GW (G0W0 from PBEsol) gives gold vanadium fluoride (AuVF$_6$) (space group R$\bar{3}$, rhombohedral) a calculated band-gap energy of 2.46 eV.